With GGA-PBEsol, we obtain for rhombohedral ordered HfGe0.5Sn0.5 in R3m a cell volume (hexagonal axes) of 354.0 Å³ and a number of atoms in the cell of 12.